When Au3Ge (I4/mmm) is calculated with Meep, on r2SCAN, the WGP extinction ratio at λ = 193 nm is 14.8 dB and the TM transmittance of the wire grid at 193 nm is 26 %.